Calculated properties

double perovskite IrFeLa2O6 by r2SCAN → volumetric mass density 8.31 g/cm3, formation energy with respect to competing phases 23 meV atom⁻¹, E_coh per atom 6.19 eV per atom
BaMgSn [P4/nmm] by r2SCAN → volumetric mass density 4.67 g/cm3, E_coh per atom 3.03 eV per atom, electronic DOS g(E_F) 0.087 per eV per atom
Mg2Al2PbC2 [P-3m1] by r²SCAN+rVV10 → volumetric mass density 5.31 g/cm3, formation energy with respect to competing phases 42 meV atom⁻¹, E_coh per atom 4.37 eV per atom, electronic DOS g(E_F) 0.10 per eV per atom
SeOBr2 [P-1] by PBE+D3 → volumetric mass density 3.58 g/cm3 [observed: SeOBr2 (phase not stated): density = 3.38 g/cm³ (298 K)]
Zr2Si3 [Pmmn] by r2SCAN → volumetric mass density 5.17 g/cm3, formation energy with respect to competing phases 6 meV atom⁻¹, E_coh per atom 5.86 eV per atom, electronic DOS g(E_F) 0.31 per eV per atom
Tl2PtC4N4 [P-1] by r2SCAN → volumetric mass density 4.78 g/cm3, formation energy with respect to competing phases 204 meV atom⁻¹, E_coh per atom 5.24 eV per atom [observed: Tl2PtC4N4 (phase not stated): density = 5.44 g/cm³ (single crystal, X-ray density from cell volume, orthorhombic, X-ray diffraction)]
MnPO4·H2O [C2/c] by r2SCAN → volumetric mass density 3.13 g/cm3, formation energy with respect to competing phases -46 meV atom⁻¹, E_coh per atom 4.75 eV per atom
Cu2YGeSi [I4mm] by r2SCAN → volumetric mass density 6.53 g/cm3, formation energy with respect to competing phases 0 meV atom⁻¹, E_coh per atom 4.68 eV per atom, electronic DOS g(E_F) 0.23 per eV per atom
VCoF8 [C2/c] by r²SCAN+U → volumetric mass density 2.94 g/cm3, formation energy with respect to competing phases 7 meV atom⁻¹
VAgRb2Se4 [I-42m] by r²SCAN+rVV10 → volumetric mass density 4.84 g/cm3, formation energy with respect to competing phases 74 meV atom⁻¹, E_coh per atom 3.51 eV per atom
AlMoHf [Cmcm] by r2SCAN → volumetric mass density 9.51 g/cm3, formation energy with respect to competing phases 1 meV atom⁻¹, E_coh per atom 5.55 eV per atom, electronic DOS g(E_F) 0.61 per eV per atom
V4LiO8 [I-4m2] by r2SCAN → volumetric mass density 4.02 g/cm3, formation energy with respect to competing phases 95 meV atom⁻¹, E_coh per atom 5.86 eV per atom, electronic DOS g(E_F) 0.06 per eV per atom
Ca3MoO5 [P1] by r²SCAN+U → volumetric mass density 3.90 g/cm3
BaNiO2 [I212121] by r²SCAN+U → volumetric mass density 5.70 g/cm3, formation energy with respect to competing phases 191 meV atom⁻¹
AlBiCaO4 [I4mm] by r2SCAN → volumetric mass density 6.86 g/cm3, formation energy with respect to competing phases 70 meV atom⁻¹, E_coh per atom 5.29 eV per atom
HgBaSe2 [Pbcm] by r²SCAN+rVV10 → volumetric mass density 6.75 g/cm3, E_coh per atom 3.41 eV per atom
ScAl3B4O12 [R32] by r2SCAN → volumetric mass density 3.44 g/cm3, formation energy with respect to competing phases 9 meV atom⁻¹, E_coh per atom 6.69 eV per atom
Sn2Mg2La [I4/mmm] by r2SCAN → volumetric mass density 5.28 g/cm3, formation energy with respect to competing phases 35 meV atom⁻¹, E_coh per atom 3.32 eV per atom, electronic DOS g(E_F) 0.47 per eV per atom
GaAgCs2F6 [Fm-3m] by r2SCAN → volumetric mass density 5.45 g/cm3, formation energy with respect to competing phases -26 meV atom⁻¹, E_coh per atom 3.93 eV per atom
Zr2MnLi4I12 [P-31m] by r²SCAN+rVV10 → volumetric mass density 4.86 g/cm3, formation energy with respect to competing phases 84 meV atom⁻¹, E_coh per atom 3.16 eV per atom
Ba2FeMoO6 [P63mc] by r2SCAN → volumetric mass density 6.34 g/cm3, E_coh per atom 5.68 eV per atom
H3PO2 [P21] by r²SCAN+D4 → volumetric mass density 1.77 g/cm3, formation energy with respect to competing phases 55 meV atom⁻¹ [observed: H3PO2 (phase not stated): density = 1.493 g/cm³ (292 K)]
MgPbOCl2 [C2/m] by r2SCAN → volumetric mass density 5.22 g/cm3, formation energy with respect to competing phases 139 meV atom⁻¹, E_coh per atom 3.88 eV per atom
LuNiSn [Pnma] by r2SCAN → volumetric mass density 10.16 g/cm3, formation energy with respect to competing phases -59 meV atom⁻¹, E_coh per atom 4.74 eV per atom, electronic DOS g(E_F) 0.45 per eV per atom